Calculated properties

a (103)-oriented MoN2Y surface in Pnma, #62 was studied in DFT (r2SCAN), where its electron work function equals 3.77 eV.